According to HSE06, VSF3 (P21/c) has a calculated band gap of 2.09 eV.
At the r2SCAN with HSE06's shift level, amorphous Si93B7 oxynitride with 79% N (remark: a learned potential made the glass) shows a calculated optical band gap (Tauc) of 4.733 eV and a real part of the refractive index at 633 nm of 1.927.
At the r²SCAN level, Cs2NaAs3O9 (P6_3/m) shows a density of 3.97 g/cm^3, a signed distance to the hull of all other phases (positive above) of 31 meV per atom and an atomisation energy per atom of 4.07 eV/atom.
According to HSE06, the O-Ti pair (O_{i}–Ti_{In}) in cubic In2O3 (remark: shallow levels aren't counted) has a most positive stable charge state of 2 e and a q_min (most negative stable charge) of -1 e.
At the r2SCAN+rVV10 level, Na2In2Se3S (C2) shows a modulus of the indium nuclear quadrupole coupling e²Qq/h of 117 MHz, a highest ν_NQR(In) of 19.5 MHz, an electric field gradient Vzz at S of -9.77 ×10²¹ V/m², a sulfur electric field gradient (EFG) asymmetry parameter of 0.80, a modulus of the sulfur nuclear quadrupole coupling e²Qq/h of 16.4 MHz and a highest ν_NQR(S) of 9.02 MHz.
At the r²SCAN level, NaLiLa2Ti4O12 (P1) shows a mean atoms-in-molecules (AIM) basin volume for Na of 8.3 Å3, a mean atoms-in-molecules (AIM) basin volume for Li of 3.7 Å3, a mean atoms-in-molecules (AIM) basin volume for La of 16.9 Å3, a mean atoms-in-molecules (AIM) basin volume for Ti of 6.8 Å3 and a mean atoms-in-molecules (AIM) basin volume for O of 13.2 Å3.
According to r²SCAN, LiSr2(CN2)I3 (Fd-3m) (at 300 K) has a median phonon MFP for thermal transport of 9.6 nm, a median group velocity of heat-carrying phonons of 1.7 km/s and a median lifetime of the phonons responsible for heat conduction of 5.2 ps.
At the r²SCAN level, calcium palladium tin germanide (Ca2Pd3SnGe4) (P-4m2) shows a DOS at the Fermi level of 0.33 per eV per atom.
According to r²SCAN, C16H13ClO2S (P-1) has a r²SCAN bandgap excluding SOC of 2.84 eV.
At the r2SCAN+rVV10 level, TlGeCl3 (P212121) shows an elastic shear modulus of 6 GPa and an elastic modulus (E) of 15 GPa.
At the r²SCAN level, the U-Pd-Sn compound U2Pd2Sn (P4/mbm) shows a ρλ along the worst axis of 40.9 ×10⁻¹⁶ Ω m².
At the r2SCAN+rVV10 level, Pm-3m Sc3InN(100) on Pm-3m CsPbF3(100) (remark: this method failed a lab check: work of separation) shows a work of separation of 1.11 J m⁻².
According to r2SCAN + spin-orbit coupling, C14H20O2 (P2_1/c) has a SOC-induced valence-band spin splitting of 0.00 meV, a linear spin-splitting coefficient for holes of 0.00 eV Å, a conduction band spin-splitting energy of 0.00 meV and a conduction-band spin-splitting constant α of 0.00 eV Å.
According to r2SCAN+rVV10 with dielectric-dependent hybrid r2SCAN band edges, the tetragonal AgInSe2(110)/cubic InP(110) heterointerface (remark: not checked against measurements) has a valence band offset (AgInSe2 relative to InP) of -0.07 eV and a conduction band offset (AgInSe2 relative to InP) of -0.56 eV.
At the r²SCAN level, wurtzite ZnTe (P6_3mc) (-1.2% biaxial strain in the (10-10) plane) shows a lowest q = 0 optical phonon frequency ν_opt (minus sign if imaginary) of 40.78 cm-1, a mean electronic dielectric constant ε∞ of 7.640 and a direction-averaged n(0) of 2.764. When unstrained ZnTe (cubic, F-43m) is measured, the electronic permittivity is 7.3 (300 K). When unstrained ZnTe (zincblende, F-43m) is measured, the refractive index is 2.72 (at 2870 nm).
At the MS0 level, tungsten vanadium selenide (W3VSe8) (P-6m2) shows a highest spin magnetic moment among all atomic sites of 1.125 μB.
At the r²SCAN level, thallium copper zirconium selenide (TlCuZrSe3) (Cmcm) shows a band gap pressure coefficient of 1.8 meV/GPa, a calculated volumetric deformation potential of the energy gap of -0.07 eV, a calculated rate of change of the minimum vertical gap with the natural logarithm of volume of -0.07 eV and an inverse volume compressibility of 37.9 GPa.
At the r2SCAN+rVV10 level, magnesium cobalt telluride (MgCoTe3) (P4/mmm) shows a density of 6.59 g/cm^3, a signed distance to the hull of all other phases (positive above) of 356 meV per atom, an atomisation energy per atom of 3.04 eV/atom and a density of states at the Fermi energy of 0.45 per eV per atom.
At the r2SCAN+U level, magnesium manganese niobium oxide (Mg2MnNb2O8) (C2/c) (at 600 K) shows a frequency ω at which the normalized cumulative κL reaches 50% of 72 cm-1 and a frequency ω at which the normalized cumulative κL reaches 90% of 358 cm-1.
At the r²SCAN level, Sr4Te3 (R-3m) (at 1.5 GPa) (remark: without LO-TO splitting) shows a maximum zone-center phonon frequency (no LO-TO splitting) of 159 cm-1.
According to r2SCAN+U shifted to the HSE06 gap, Ni3Ti2Te3O16 (Cm) has a refractive index (589 nm, 14° from c) of 2.04, a refractive index along the b axis at 589 nm of 2.06 and a refractive index at 589 nm in a direction 15° from the a axis of 2.15.
According to HSE06, the vacancy-P pair (v_{Si}–P_{Si}) in zincblende SiGe (an ordered alloy) (remark: P_Si–v_Si(+1) can rearrange into a lower defect; P_Si–v_Si can rearrange into a lower defect; P_Si(+1) can rearrange into a lower defect) has a binding energy Eb (Fermi level at the valence band maximum, positive if bound) of 0.00 eV.
At the r2SCAN+rVV10 level, potassium sodium aluminum arsenide (K2NaAlAs2) (Ibam) shows a root-mean-square displacement of potassium atoms along a at 298 K of 0.156 Å, a root-mean-square displacement of potassium atoms along b at 298 K of 0.140 Å, a 298 K rms displacement ⟨u_c²⟩^(1/2) of potassium atoms of 0.151 Å, a root-mean-square displacement of sodium atoms along a at 298 K of 0.119 Å, a root-mean-square displacement of sodium atoms along b at 298 K of 0.150 Å and a 298 K rms displacement ⟨u_c²⟩^(1/2) of sodium atoms of 0.122 Å.
According to r2SCAN+rVV10, thallium tin telluride (Tl4SnTe3) (I4/mcm) has an elastic shear modulus of 18 GPa and an elastic modulus (E) of 46 GPa.